{"formula": "orthorhombic strontium arsenide Sr3As4", "sg": "Fdd2", "xc": "r²SCAN+rVV10 and r²SCAN", "remark": "signs depend on the cell's orientation", "piezoelectric modulus e15 [C/m2]": -0.19, "piezoelectric modulus e24 [C/m2]": 0.04, "piezoelectric modulus e31 [C/m2]": -0.05, "piezoelectric modulus e32 [C/m2]": -0.04, "piezoelectric modulus e33 [C/m2]": -0.19}